According to r2SCAN+rVV10, ordered ZnTe0.8Se0.2 (space group No. 156) (remark: another defect is cheaper) has a lowest antisite pair formation energy of 4.23 eV. At the r2SCAN level, Nb1 Ru1 Si2 (space group No. 58) shows a lowest antisite pair formation energy of 2.24 eV.